With r2SCAN meta-GGA, we obtain for Ge6ScV6 (P6/mmm) a bulk modulus B of 154 GPa.
Calculations on Ag5Pt (Cmmm) (using the Rh5Pt cell parameters) with r2SCAN meta-GGA yield a lowest zone-center optical phonon frequency (negative if imaginary) of 136.9 1/cm.
With r2SCAN+U, we obtain for Cs2Np2O7 (C2/m) a net magnetic moment μ of 0.00 μB per atom.
With r2SCAN+rVV10, we obtain for K2NbBr6 (P21/c) a valence-band effective DOS at room temperature of 1.2e+20 cm^-3, a spacing between the uppermost valence band and the next one of like spin of 0.00 eV and an E_VBM − E_VBM(opposite spin) of 1.85 eV.
Calculations on Ge2Re4Tb (Cmmm) with r2SCAN meta-GGA yield a relative width of the superconducting gap distribution on the Fermi surface (r2SCAN functional) of 74 %, a r2SCAN superconducting coherence length in the clean limit of 47 nm, a clean-limit London penetration depth of 74 nm, an electron–phonon coupling constant times mean square phonon energy in r2SCAN of 197 meV² and an Allen-Dynes logarithmic average frequency ωln calculated with the r2SCAN functional of 11.6 meV.
Calculations on C2Ca3Si2 (Cmcm) (temperature: 300) with Boltzmann equation in r2SCAN yield a mean ratio of phonon line width to phonon frequency at room temperature (DFT-BTE, r2SCAN) of 15.69 %.
Calculations on Al4Ti (I4/m) (nonmagnetic calculation) with r2SCAN meta-GGA yield a volume per atom of 15.9 Å3/atom.
Calculations on Pd3In7 (Im-3m) with r2SCAN meta-GGA yield a Drude plasma frequency of 4.9 eV, a root-mean-square Fermi velocity of 0.99 ×10⁶ m/s, an ω_log of 9.7 meV, an Allen–Dynes root-mean-square phonon frequency ω2 of 12 meV, a product λ⟨ω²⟩ of electron-phonon coupling strength and mean-square phonon energy of 35 meV² and a phonon energy at which the cumulative electron-phonon coupling λ(ω) reaches half its total of 9.4 meV.
With r2SCAN+rVV10, we obtain for Bi2Cs5Na (P63/mmc) (remark: has imaginary modes; may be too low, without LO-TO splitting) an ω_max of 237 1/cm.
Calculations on MoNb3Ru2 (P4/mmm) with GGA-PBEsol yield a Hill-averaged shear modulus GH of 78.10 GPa, a Hill Young's modulus EH of 212.0 GPa, an elastic stiffness c11 of 339.3 GPa, an elastic stiffness c12 of 221.2 GPa, an elastic stiffness c13 of 181.7 GPa and an elastic stiffness c33 of 383.7 GPa.
Calculations on NbSe2Ta3 (P4mm) with r2SCAN+rVV10 yield a position of the reflectivity dip of 430 nm and a R_min at the reflectivity dip of 40 %.
Calculations on CuNi6O8 (Fm-3m) with r2SCAN meta-GGA yield a bulk modulus B of 190 GPa.
With r2SCAN+U, we obtain for Mg2MoO6Ta (R3) a net magnetic moment μ of 0.00 μB per atom.
With r2SCAN meta-GGA, we obtain for MgPtRhZr (F-43m) a position of the reflectivity dip of 620 nm and a R_min at the reflectivity dip of 38 %.
Calculations on Ga3InPSb3 (P3m1) (+1% axial strain in the [0001] direction) with PET-OMat-S (machine-learned potential) yield a lowest zone-center optical phonon frequency (negative if imaginary) of 28.15 1/cm.
With r2SCAN meta-GGA, we obtain for C3IrN3Sr3 (P63/m) a bulk modulus B of 65 GPa.